r2SCAN run on WV2Nb6 [P-1] finished: electric field gradient (EFG) Vzz at vanadium nuclei = 0.93 ×10²¹ V/m², EFG asymmetry (V) = 0.79, V NQCC (absolute value) = 1.17 MHz, highest ν_NQR(V) = 0.235 MHz, electric field gradient (EFG) Vzz at tungsten nuclei = -6.74 ×10²¹ V/m², EFG asymmetry (W) = 0.84
r2SCAN+rVV10 run on PdLaSb3 [Pbcm] finished: electric field gradient (EFG) Vzz at palladium nuclei = 0.81 ×10²¹ V/m², EFG asymmetry (Pd) = 0.25, Pd NQCC (absolute value) = 12.9 MHz, highest ν_NQR(Pd) = 3.81 MHz
r2SCAN+rVV10 run on YTlCl4 [C2/c] finished: electric field gradient (EFG) Vzz at thallium nuclei = -5.76 ×10²¹ V/m², EFG asymmetry (Tl) = 0.18, electric field gradient (EFG) Vzz at yttrium nuclei = 4.04 ×10²¹ V/m², EFG asymmetry (Y) = 0.59
r2SCAN+rVV10 run on PtGeF6 [C2/m] finished: electric field gradient (EFG) Vzz at germanium nuclei = -15.6 ×10²¹ V/m², EFG asymmetry (Ge) = 0.06, Ge NQCC (absolute value) = 73.9 MHz, highest ν_NQR(Ge) = 12.3 MHz
r2SCAN run on SnPt [Pnma] finished: electric field gradient (EFG) Vzz at tin nuclei = 10.1 ×10²¹ V/m², EFG asymmetry (Sn) = 0.76
r2SCAN+rVV10 run on HgBa2SbP [P2_1/m] finished: electric field gradient (EFG) Vzz at antimony nuclei = -19.9 ×10²¹ V/m², EFG asymmetry (Sb) = 0.73, Sb NQCC (absolute value) = 261 MHz, highest ν_NQR(Sb) = 72.2 MHz, electric field gradient (EFG) Vzz at phosphorus nuclei = 7.45 ×10²¹ V/m², EFG asymmetry (P) = 0.39
r2SCAN run on Ni2GeP [Pbcm] finished: electric field gradient (EFG) Vzz at germanium nuclei = -4.72 ×10²¹ V/m², EFG asymmetry (Ge) = 0.99, Ge NQCC (absolute value) = 22.4 MHz, highest ν_NQR(Ge) = 3.41 MHz, electric field gradient (EFG) Vzz at phosphorus nuclei = -1.24 ×10²¹ V/m², EFG asymmetry (P) = 0.46
r2SCAN+rVV10 run on Y8Te3Se3S [R-3m] finished: electric field gradient (EFG) Vzz at tellurium nuclei = 3.23 ×10²¹ V/m², EFG asymmetry (Te) = 0.76, electric field gradient (EFG) Vzz at selenium nuclei = -1.43 ×10²¹ V/m², EFG asymmetry (Se) = 0.45, electric field gradient (EFG) Vzz at sulfur nuclei = -0.81 ×10²¹ V/m², EFG asymmetry (S) = 0.00